First-principles data

formula & space group & theory & remark & E_mix (ref. SrTe and PbTe, both Fm-3m) [meV/atom] \\
\hline
SrPbTe2 & P4/mmm & PET-OMAD-S (machine-learned potential) & doubtful: the cell and its end members may not have kept one structure & 6.562 \\